First-principles data

Task: estimate the DFT-r2SCAN result for Na3 Nb1 O4 (No. 217).
Answer: cell volume 771.2 Å³ and number of atoms in the cell 64

Q: What does PET-OMAD-S (machine-learned potential) give for PdAuSnSb (P3m1)?
A: The unit-cell volume (Z = 1) is 84.92 Å³.

Q: What does DFT-PBEsol give for ordered W0.75Mo0.25Si2 (No. 12)?
A: The unit cell volume is 320.6 Å³ and the number of atoms in the cell is 24.

Task: estimate the DFT-PBEsol result for As8 Ga2 In8 N1 P1 (No. 5).
Answer: unit cell volume 1008 Å³ and number of formula units Z 2

Task: estimate the DFT-r2SCAN result for Ag3 P1 S4 (No. 121).
Answer: unit-cell volume (16 atoms) 347.4 Å³

Task: estimate the DFT-r2SCAN result for C1 Ni1 Zr3 (No. 63).
Answer: conventional cell volume 335.0 Å³ and number of formula units Z 4

Task: estimate the DFT-PBE result for Nb2 O9 Pb3 Zr1 (No. 6).
Answer: cell volume 213.1 Å³ and number of formula units Z 1

Task: estimate the DFT-PBE result for delafossite CuInO2.
Answer: unit cell volume (hexagonal axes, 12 atoms) 169.5 Å³